{"compound": "Sr2GaBiO6", "space_group": "No. 12", "method": "PBEsol", "volume of the conventional unit cell [Å³]": 260.1, "number of atoms in the cell": 20}
{"compound": "Ta4CoSi", "space_group": "No. 97", "method": "PET-OMat-S (machine-learned potential)", "conventional cell volume (12 atoms) [Å³]": 190.9}
{"compound": "Pr12Pt7In", "space_group": "I4/mcm", "method": "r2SCAN", "unit-cell volume (80 atoms) [Å³]": 2177}
{"compound": "MgCd3S3Te", "space_group": "No. 31", "method": "HSE06", "remark": "doubtful: two programs disagree under PBEsol", "cell volume V [Å³]": 432.0, "number of atoms in the cell": 16}
{"compound": "HoCdMnScO6", "space_group": "No. 2", "method": "r2SCAN+U", "unit cell volume (40 atoms) [Å³]": 448.8}
{"compound": "L12 TiIr3", "space_group": "No. 221", "method": "r2SCAN", "unit cell volume [Å³]": 57.11, "number of formula units Z": 1}
{"compound": "H2InCl5", "space_group": "No. 1", "method": "rev-vdW-DF2", "cell volume V [Å³]": 189.9, "number of formula units Z": 1}
{"compound": "RbKAuP", "space_group": "No. 11", "method": "BEEF-vdW", "unit cell volume (Z = 2) [Å³]": 253.1, "volume per atom [Å³]": 31.64}
{"compound": "NpHfC2", "space_group": "No. 225", "method": "r2SCAN+rVV10", "unit cell volume [Å³]": 199.5, "number of atoms in the cell": 16}
{"compound": "Rb4LiSn8TeBr19", "space_group": "No. 1", "method": "HSEsol", "unit cell volume [Å³]": 1053, "number of atoms in the cell": 33, "volume per atom [Å³]": 31.91}
{"compound": "NaHg2GaCl4", "space_group": "No. 1", "method": "r2SCAN+rVV10", "unit cell volume [Å³]": 222.2, "number of formula units Z": 1, "volume per atom [Å³]": 27.77}
{"compound": "spessartine (Mn3Al2Si3O12)", "method": "PBEsol, at 300 K with vibrations, on the crystal relaxed again in that", "unit cell volume [Å³]": 1581, "number of formula units Z": 8}